Computed values

At the DFT (r2SCAN) level, Na2MgSi5O12 clinopyroxene (remark: without LO-TO splitting) shows a highest zone-center phonon frequency of 1162 cm-1.
At the DFT (PBEsol) level, HfTe in I41md, No. 109 (remark: without LO-TO splitting) shows a highest zone-center phonon frequency of 187 cm-1.